First-principles data

Crystal, Symmetry, Case, Theory, Remark, Result
SnGa3Y4, Pmm2, -, r2SCAN, -, DOS within ~0.2 eV of EF 0.682 states/eV per atom
In4NSb3, P3m1, -, PBEsol, -, DOS within ~0.2 eV of EF 0.218 states/eV per atom
GaCuRhCa2, Imm2, -, OFR2, -, DOS within ~0.2 eV of EF 0.490 states/eV per atom
PbMnAg2Te4, I-42m, -, r2SCAN, -, DOS within ~0.2 eV of EF 0.411 states/eV per atom; electron spin polarization in an energy window around EF 17.71 %; maximum site-projected spin moment 4.317 Bohr magnetons
SnInAg, C2/m, "uniaxial ε_[001] = +2%, ε⊥ = 0", r2SCAN, -, DOS within ~0.2 eV of EF 0.446 states/eV per atom
HfCuGe, P63mc, on the lattice of HfCuSn, r2SCAN+SOC, -, DOS within ~0.2 eV of EF 0.339 states/eV per atom
PtCoLaSi2, P4/nmm, lattice parameters set to LaIrPtSi2 values, PBEsol, -, DOS within ~0.2 eV of EF 0.558 states/eV per atom; electron spin polarization in an energy window around EF 15.13 %; G_Hill 55.79 GPa; isotropic Young's modulus in the Voigt–Reuss–Hill (VRH) scheme 144.8 GPa; stiffness matrix element C11 207.4 GPa; stiffness matrix element C12 64.32 GPa
Al2Ba3Ge2, Immm, -, OFR2, -, DOS within ~0.2 eV of EF 0.424 states/eV per atom
Al2Ga3Y (11-20) surface, P-3m1, 11.3 Å thick, PBEsol, -, DOS within ~0.2 eV of EF 0.536 states/eV per atom
Hg4Cu3Au, P4/mmm, -, SG4, -, DOS within ~0.2 eV of EF 0.273 states/eV per atom
PbSc3, P63/mmc, -, PBEsol, -, DOS within ~0.2 eV of EF 1.939 states/eV per atom; G_Hill 33.34 GPa; isotropic Young's modulus in the Voigt–Reuss–Hill (VRH) scheme 85.95 GPa; stiffness matrix element C11 101.7 GPa; stiffness matrix element C12 50.67 GPa; stiffness matrix element C13 47.51 GPa
Ga5CrTi6 (001) surface, Immm, 12.0 Å thick, r2SCAN, -, DOS within ~0.2 eV of EF 0.975 states/eV per atom
Ag2Si, R-3m, lattice parameters set to Li2Si values, WC, -, DOS within ~0.2 eV of EF 0.235 states/eV per atom
AuCaSb, P63mc, -, PBEsol, -, DOS within ~0.2 eV of EF 0.065 states/eV per atom; G_Hill 32.43 GPa; isotropic Young's modulus in the Voigt–Reuss–Hill (VRH) scheme 83.07 GPa; stiffness matrix element C11 132.5 GPa; stiffness matrix element C12 71.86 GPa; stiffness matrix element C13 39.35 GPa
PdFe5Cr, R3m, -, r2SCAN, doubtful, DOS within ~0.2 eV of EF 0.826 states/eV per atom; electron spin polarization in an energy window around EF -35.24 %; maximum site-projected spin moment 3.119 Bohr magnetons
CoRuTa, P63/mmc, +1.5% [0001] uniaxial strain, MS2, -, DOS within ~0.2 eV of EF 0.585 states/eV per atom
WAs2, C2/m, -0.5% isotropic strain within the (001) plane, SCAN, -, DOS within ~0.2 eV of EF 0.321 states/eV per atom
kotulskite (PdTe), P63/mmc, +1.2% biaxial strain in the (10-10) plane, HSE06, -, DOS within ~0.2 eV of EF 0.389 states/eV per atom; average Fermi velocity 6.737 10⁵ m/s; strain energy per atom 1.383 meV/atom; avg. in-plane stress (+ = tension) 0.937 GPa
Bi2La3Te (11-20) surface, P-3m1, 6.9 Å thick, LDA, -, DOS within ~0.2 eV of EF 0.592 states/eV per atom
TiPdAl, P63/mmc, "(10-10) surface, 3.8 Å film", MS-B86bl, -, DOS within ~0.2 eV of EF 1.266 states/eV per atom
Au2BaSiTe3Se, Cm, lattice parameters set to BaAg2SiTe3Se values, LDA, -, DOS within ~0.2 eV of EF 0.054 states/eV per atom
MoV4Ti, Cmmm, -, PBEsol, -, DOS within ~0.2 eV of EF 1.306 states/eV per atom; G_Hill 56.25 GPa; isotropic Young's modulus in the Voigt–Reuss–Hill (VRH) scheme 153.6 GPa; Poisson's ratio νH in the Hill approximation 0.365; polycrystalline longitudinal elastic wave velocity vl 6.173 km s⁻¹; transverse elastic wave velocity in the polycrystal 2.844 km s⁻¹
SnNiCu2, P4/mmm, -3% [110] uniaxial strain, rMS-RPBEl, -, DOS within ~0.2 eV of EF 0.416 states/eV per atom; average Fermi velocity 7.370 10⁵ m/s; stress along the uniaxial loading direction (positive for tension) -6.753 GPa
PtTiGeSi, Pmn21, -, MS2, -, DOS within ~0.2 eV of EF 0.453 states/eV per atom